crystal	symmetry	theory	remark	result
Ca3Mn2O7	Cmcm	PBE	-	unit cell volume (48 atoms) 546.5 Å³; volume per atom 11.38 Å³
Sr-Mg-Pt-Sn compound SrMg<sub>2</sub>PtSn	Fmm2	PET-MAD-S 1.6 (machine-learned potential)	-	unit cell volume (20 atoms) 493.2 Å³
Hf<sub>2</sub>Zr<sub>2</sub>S<sub>5</sub>Te<sub>3</sub>	Pm	r2SCAN+D3(BJ)-ATM	-	unit cell volume 316.6 Å³; number of formula units Z 1
Sc-Hf-Zr-Ag compound Sc<sub>10</sub>HfZrAg<sub>8</sub>	I4/mmm	PBEsol	-	unit cell volume 797.6 Å³; number of atoms in the cell 40
RbKNaBi	F-43m	r²SCAN	-	unit cell volume (Z = 4) 581.2 Å³
Li<sub>2</sub>TiTeO<sub>6</sub>	R3	r²SCAN	-	unit cell volume (hexagonal axes, 30 atoms) 320.9 Å³; volume per atom 10.70 Å³
GeSi<sub>3</sub>	P-4m2	optPBE-vdW	-	unit cell volume 85.28 Å³; number of formula units Z 1
Rh2CdPb3	Fmm2	LDA	-	unit cell volume 487.5 Å³; number of atoms in the cell 24
Pt3Se2	P-3m1	r2SCAN+rVV10	-	unit cell volume (5 atoms) 100.1 Å³
ZrSSe	R3m	GFN1-xTB (tight binding)	doubtful: it relaxed to a cell whose proportions differ from the given one's by over 8%	unit cell volume (hexagonal axes, 9 atoms) 201.0 Å³
MgAgCu2	I-4m2	PBEsol	-	unit cell volume (8 atoms) 113.8 Å³
indium palladium bismuth antimonide In<sub>4</sub>Pd<sub>4</sub>BiSb<sub>3</sub>	P-43m	r2SCAN-L	-	unit cell volume 282.6 Å³; number of formula units Z 1; volume per atom 23.55 Å³
GaAlSb2	P3m1	LDA	-	unit cell volume (4 atoms) 112.0 Å³; volume per atom 27.99 Å³
Sn<sub>3</sub>SiGe<sub>4</sub>	Amm2	rev-vdW-DF2	-	unit cell volume 454.2 Å³; number of atoms in the cell 16
Li-Pt compound Li<sub>3</sub>Pt	Fm-3m	PBE	-	unit cell volume 227.4 Å³; number of atoms in the cell 16; volume per atom 14.21 Å³
Ti-Co-Al compound TiCoAl	P3m1	EAM (force field)	doubtful: it relaxed to a cell whose proportions differ from the given one's by over 8%	unit cell volume (3 atoms) 45.44 Å³
In<sub>2</sub>TeSe<sub>2</sub>	P3m1	r²SCAN	-	unit cell volume 154.0 Å³; number of atoms in the cell 5
K<sub>2</sub>H<sub>6</sub>SiO<sub>6</sub>	R-3	PBEsol	-	unit cell volume (hexagonal axes, 45 atoms) 406.9 Å³
SrCu2Si	Cmcm	r²SCAN	-	unit cell volume 304.5 Å³; number of atoms in the cell 16; volume per atom 19.03 Å³
cobalt platinum nickel silicide CoPt<sub>3</sub>Ni<sub>2</sub>Si<sub>3</sub>	Imm2	HISS	-	unit cell volume 235.7 Å³; number of formula units Z 2; volume per atom 13.09 Å³
Ti6NiAs2	P-62m	PBEsol	-	unit cell volume 136.4 Å³; number of formula units Z 1
Co<sub>3</sub>IrGe<sub>3</sub>Sb<sub>6</sub>Se<sub>3</sub>	R3	r2SCAN+rVV10	-	unit cell volume (hexagonal axes, 48 atoms) 1005 Å³
thallium yttrium selenide TlYSe<sub>2</sub>	R-3m	HSE06	-	unit cell volume (hexagonal axes, Z = 3) 350.3 Å³; volume per atom 29.19 Å³
Gd<sub>5</sub>H<sub>7</sub>S<sub>4</sub>	R3m	PBE	-	unit cell volume (hexagonal axes, Z = 3) 685.4 Å³
LuNiSi2	Immm	r²SCAN	-	unit cell volume 493.8 Å³; number of atoms in the cell 32
TbTmMgS4	Imma	r²SCAN	-	unit cell volume (Z = 4) 681.8 Å³
lithium magnesium silver carbide LiMgAgC<sub>4</sub>	P2/c	r²SCAN	-	unit cell volume 241.6 Å³; number of atoms in the cell 14
InAlS3	R3c	PBEsol	-	unit cell volume (hexagonal axes, 30 atoms) 577.4 Å³; volume per atom 19.25 Å³
In2Si7	P-31m	r²SCAN	-	unit cell volume (9 atoms) 161.8 Å³
manganese hafnium oxide MnHfO<sub>3</sub>	R3c	MACE-MPA-0 (machine-learned potential)	-	unit cell volume (hexagonal axes, 30 atoms) 381.8 Å³; volume per atom 12.73 Å³
Ba2TiMnO6	Fm-3m	SevenNet-0 (machine-learned potential)	not the ground state	unit cell volume 511.9 Å³; number of atoms in the cell 40; volume per atom 12.80 Å³
lead tin telluride Pb<sub>4</sub>SnTe<sub>5</sub>	C2/m	GFN1-xTB (tight binding)	-	unit cell volume (20 atoms) 580.4 Å³; volume per atom 29.02 Å³